Simulation summary

Q: What does r2SCAN+rVV10 give for C$_{4}$H$_{8}$AgBF$_{4}$S$_{2}$ [P$\bar{1}$, No. 2]?
A: The unit cell volume (Z = 2) is 429.6 Å³.